triclinic rubidium niobate, p-type conduction / r²SCAN+SOC (remark: The holes are so heavy that they may hop rather than move in bands, which the calculation assumes) / Seebeck coefficient at 300 K (doping 1e+18 per cm³): 694 μV/K / Seebeck coefficient at 300 K (doping 1e+19 per cm³): 496 μV/K / Seebeck coefficient at 300 K (doping 1e+20 per cm³): 297 μV/K / Seebeck coefficient at 300 K (doping 1e+21 per cm³): 91 μV/K
HZO (HfZrO4) (Cmmm, no. 65), p-type conduction / HSE06+SOC / Seebeck coefficient at 300 K (doping 1e+18 per cm³): 574 μV/K / Seebeck coefficient at 300 K (doping 1e+19 per cm³): 377 μV/K / Seebeck coefficient at 300 K (doping 1e+20 per cm³): 188 μV/K / Seebeck coefficient at 300 K (doping 1e+21 per cm³): 55 μV/K
Cu2HgSiTe2S2 (C2), electrons / r²SCAN+SOC (remark: The undoped crystal's own electrons and holes change the coefficient by 10 μV/K or more up to 10¹⁸ per cm³ at 600 K and up to 10¹⁹ at 900 K, and the second set's often at heavier doping and lower temperature too. Those values hang on the gap, and on giving electrons and holes the same relaxation time. r2SCAN usually makes a gap too narrow. HSE06 gives these bands a gap of 0.96 eV) / Seebeck coefficient at 300 K (doping 1e+18 per cm³): -230 μV/K / Seebeck coefficient at 300 K (doping 1e+19 per cm³): -107 μV/K / Seebeck coefficient at 300 K (doping 1e+20 per cm³): -67 μV/K
Tl2TeBr6 (P4/mnc, no. 128), conduction electrons / r²SCAN+SOC / Seebeck coefficient at 300 K (doping 1e+18 per cm³): -498 μV/K / Seebeck coefficient at 300 K (doping 1e+19 per cm³): -304 μV/K / Seebeck coefficient at 300 K (doping 1e+20 per cm³): -137 μV/K / Seebeck coefficient at 300 K (doping 1e+21 per cm³): -50 μV/K
CuMg14AlO16 (P4/mmm, no. 123), conduction electrons / HSE06+SOC / Seebeck coefficient at 300 K (doping 1e+18 per cm³): -358 μV/K / Seebeck coefficient at 300 K (doping 1e+19 per cm³): -173 μV/K / Seebeck coefficient at 300 K (doping 1e+20 per cm³): -49 μV/K
VFe4AlSi2 (R-3m, no. 166), p-type conduction / r²SCAN+SOC (remark: The undoped crystal's own electrons and holes change the coefficient by 10 μV/K or more up to 10¹⁸ per cm³ at 600 K and up to 10¹⁹ at 900 K, and the second set's often at heavier doping and lower temperature too. Those values hang on the gap, and on giving electrons and holes the same relaxation time) / Seebeck coefficient at 300 K (doping 1e+18 per cm³): 540 μV/K / Seebeck coefficient at 300 K (doping 1e+19 per cm³): 344 μV/K / Seebeck coefficient at 300 K (doping 1e+20 per cm³): 164 μV/K / Seebeck coefficient at 300 K (doping 1e+21 per cm³): 51 μV/K
In3AsTeSe2 (Cm, no. 8), conduction electrons / r²SCAN+SOC (remark: The undoped crystal's own electrons and holes change the coefficient by 10 μV/K or more up to 10¹⁸ per cm³ at 900 K, and the second set's often at heavier doping and lower temperature too. Those values hang on the gap, and on giving electrons and holes the same relaxation time. r2SCAN usually makes a gap too narrow. HSE06 gives these bands a gap of 1.10 eV) / Seebeck coefficient at 300 K (doping 1e+18 per cm³): -220 μV/K / Seebeck coefficient at 300 K (doping 1e+19 per cm³): -76 μV/K / Seebeck coefficient at 300 K (doping 1e+20 per cm³): -27 μV/K
hafnium carbodiimide (Hf(CN2)2) (Pbcn, no. 60), p-type conduction / HSE06+SOC / Seebeck coefficient at 300 K (doping 1e+18 per cm³): 559 μV/K / Seebeck coefficient at 300 K (doping 1e+19 per cm³): 362 μV/K / Seebeck coefficient at 300 K (doping 1e+20 per cm³): 179 μV/K / Seebeck coefficient at 300 K (doping 1e+21 per cm³): 64 μV/K
strontium orthogermanate (Sr2GeO4) (Fddd, no. 70), conduction electrons / HSE06+SOC / Seebeck coefficient at 300 K (doping 1e+18 per cm³): -377 μV/K / Seebeck coefficient at 300 K (doping 1e+19 per cm³): -189 μV/K / Seebeck coefficient at 300 K (doping 1e+20 per cm³): -57 μV/K
CuIn2AsTe2 (I-4m2), electrons / HSE06+SOC / Seebeck coefficient at 300 K (doping 1e+18 per cm³): -137 μV/K / Seebeck coefficient at 300 K (doping 1e+19 per cm³): -46 μV/K
Zr2N2S (P-3m1, no. 164), conduction electrons / HSE06+SOC / Seebeck coefficient at 300 K (doping 1e+18 per cm³): -446 μV/K / Seebeck coefficient at 300 K (doping 1e+19 per cm³): -253 μV/K / Seebeck coefficient at 300 K (doping 1e+20 per cm³): -92 μV/K / Seebeck coefficient at 300 K (doping 1e+21 per cm³): -23 μV/K
walstromite (BaCa2Si3O9), conduction electrons / r²SCAN+SOC / Seebeck coefficient at 300 K (doping 1e+18 per cm³): -392 μV/K / Seebeck coefficient at 300 K (doping 1e+19 per cm³): -203 μV/K / Seebeck coefficient at 300 K (doping 1e+20 per cm³): -62 μV/K
K3BaCu7S6 (C2/m), electrons / r²SCAN+SOC (remark: The undoped crystal's own electrons and holes change the coefficient by 10 μV/K or more up to 10¹⁹ per cm³ at 600 K and up to 10²⁰ at 900 K, and the second set's often at heavier doping and lower temperature too. Those values hang on the gap, and on giving electrons and holes the same relaxation time. r2SCAN usually makes a gap too narrow. HSE06 gives these bands a gap of 1.12 eV) / Seebeck coefficient at 300 K (doping 1e+18 per cm³): -474 μV/K / Seebeck coefficient at 300 K (doping 1e+19 per cm³): -281 μV/K / Seebeck coefficient at 300 K (doping 1e+20 per cm³): -95 μV/K / Seebeck coefficient at 300 K (doping 1e+21 per cm³): -13 μV/K
Hg5Te4S (R3m, no. 160), p-type conduction / r²SCAN+SOC (remark: The undoped crystal's own electrons and holes change the coefficient by 10 μV/K or more up to 10¹⁹ per cm³ at 300 K, up to 10²⁰ at 600 K and up to 10²⁰ at 900 K, and the second set's often at heavier doping and lower temperature too. Those values, of which some even have their sign reversed, hang on the gap, and on giving electrons and holes the same relaxation time. r2SCAN usually makes a gap too narrow) / Seebeck coefficient at 300 K (doping 1e+18 per cm³): 28 μV/K / Seebeck coefficient at 300 K (doping 1e+19 per cm³): 101 μV/K / Seebeck coefficient at 300 K (doping 1e+20 per cm³): 78 μV/K / Seebeck coefficient at 300 K (doping 1e+21 per cm³): 25 μV/K
Ba2ZnTeO6 (R-3m, no. 166), p-type conduction / HSE06+SOC / Seebeck coefficient at 300 K (doping 1e+18 per cm³): 728 μV/K / Seebeck coefficient at 300 K (doping 1e+19 per cm³): 529 μV/K / Seebeck coefficient at 300 K (doping 1e+20 per cm³): 332 μV/K / Seebeck coefficient at 300 K (doping 1e+21 per cm³): 139 μV/K
AuAsO3 (C2/m, no. 12), conduction electrons / r²SCAN+SOC (remark: The undoped crystal's own electrons and holes change the coefficient by 10 μV/K or more up to 10²⁰ per cm³ at 300 K, up to 10²⁰ at 600 K and up to 10²⁰ at 900 K, and the second set's often at heavier doping and lower temperature too. Those values hang on the overlap, and on giving electrons and holes the same relaxation time. r2SCAN can close a real gap. HSE06 gives these bands a gap of 0.30 eV) / Seebeck coefficient at 300 K (doping 1e+18 per cm³): -3 μV/K / Seebeck coefficient at 300 K (doping 1e+19 per cm³): -16 μV/K / Seebeck coefficient at 300 K (doping 1e+20 per cm³): -80 μV/K / Seebeck coefficient at 300 K (doping 1e+21 per cm³): -18 μV/K
lithium metagermanate (Li2GeO3) (Cmc21, no. 36), conduction electrons / r²SCAN+SOC / Seebeck coefficient at 300 K (doping 1e+18 per cm³): -413 μV/K / Seebeck coefficient at 300 K (doping 1e+19 per cm³): -221 μV/K / Seebeck coefficient at 300 K (doping 1e+20 per cm³): -73 μV/K
ZnAlON (Pmc21), electrons / HSE06+SOC / Seebeck coefficient at 300 K (doping 1e+18 per cm³): -339 μV/K / Seebeck coefficient at 300 K (doping 1e+19 per cm³): -156 μV/K / Seebeck coefficient at 300 K (doping 1e+20 per cm³): -43 μV/K
LiGaMo2O8 (P-1, no. 2), conduction electrons / r²SCAN+SOC (remark: The electrons are so heavy that they may hop rather than move in bands, which the calculation assumes) / Seebeck coefficient at 300 K (doping 1e+18 per cm³): -745 μV/K / Seebeck coefficient at 300 K (doping 1e+19 per cm³): -546 μV/K / Seebeck coefficient at 300 K (doping 1e+20 per cm³): -348 μV/K / Seebeck coefficient at 300 K (doping 1e+21 per cm³): -152 μV/K
β-yttrium sulfide fluoride, conduction electrons / r²SCAN+SOC / Seebeck coefficient at 300 K (doping 1e+18 per cm³): -565 μV/K / Seebeck coefficient at 300 K (doping 1e+19 per cm³): -368 μV/K / Seebeck coefficient at 300 K (doping 1e+20 per cm³): -180 μV/K / Seebeck coefficient at 300 K (doping 1e+21 per cm³): -55 μV/K
CaBi2Te4 (R-3m, no. 166), p-type conduction / r²SCAN+SOC (remark: The undoped crystal's own electrons and holes change the coefficient by 10 μV/K or more up to 10¹⁸ per cm³ at 300 K, up to 10¹⁹ at 600 K and up to 10²⁰ at 900 K, and the second set's often at heavier doping and lower temperature too. Those values, of which some even have their sign reversed, hang on the gap, and on giving electrons and holes the same relaxation time. r2SCAN usually makes a gap too narrow. HSE06 gives these bands a gap of 0.16 eV) / Seebeck coefficient at 300 K (doping 1e+18 per cm³): 91 μV/K / Seebeck coefficient at 300 K (doping 1e+19 per cm³): 184 μV/K / Seebeck coefficient at 300 K (doping 1e+20 per cm³): 70 μV/K
BaSbF5 (Pbcm, no. 57), conduction electrons / HSE06+SOC / Seebeck coefficient at 300 K (doping 1e+18 per cm³): -473 μV/K / Seebeck coefficient at 300 K (doping 1e+19 per cm³): -281 μV/K / Seebeck coefficient at 300 K (doping 1e+20 per cm³): -138 μV/K / Seebeck coefficient at 300 K (doping 1e+21 per cm³): -50 μV/K
lanthanum disilicate (La2Si2O7) (C2/m, no. 12), p-type conduction / HSE06+SOC / Seebeck coefficient at 300 K (doping 1e+18 per cm³): 662 μV/K / Seebeck coefficient at 300 K (doping 1e+19 per cm³): 464 μV/K / Seebeck coefficient at 300 K (doping 1e+20 per cm³): 272 μV/K / Seebeck coefficient at 300 K (doping 1e+21 per cm³): 115 μV/K
TmBi2O4Br (P4/mmm, no. 123), p-type conduction / HSE / Seebeck coefficient at 300 K (doping 1e+18 per cm³): 556 μV/K / Seebeck coefficient at 300 K (doping 1e+19 per cm³): 359 μV/K / Seebeck coefficient at 300 K (doping 1e+20 per cm³): 175 μV/K / Seebeck coefficient at 300 K (doping 1e+21 per cm³): 66 μV/K